Formula  Symmetry  Theory  Spin magnetisation [T]
orthorhombic CrMnAs2  Pmma  r2SCAN with spin–orbit coupling  1.15
monoclinic Fe2Ni3Pt  C2/m  r2SCAN with spin–orbit coupling  1.40